Bi2Se3O10 in No. 15 by GGA-PBEsol => cell volume V (60 atoms) 882.8 Å³
Sc3Co2F15 in No. 6 by r2SCAN+U => cell volume V 317.2 Å³, number of atoms in the cell 20